First-principles data

With DFT-r2SCAN, we obtain for CsF5KMoO (Imm2, No. 44) a unit cell volume of 348.2 Å³ and a number of formula units Z of 2.